r2SCAN+rVV10 shifted to the HSE06 gap gives C₉H₇BrN₂O₄ (P2₁) a n(589 nm) at 24° from the a axis of 1.63, a refractive index nb at 589 nm of 1.83 and a refractive index n for 589 nm light polarised at 23° to the c axis of 1.97.
r2SCAN+rVV10 shifted to the HSE06 gap predicts that Rb₂BeTiSe₄ (Fddd) has a refractive index along the a axis at 589 nm of 2.50, a refractive index nb at 589 nm of 2.24 and an index of refraction along c at a wavelength of 589 nm of 2.21.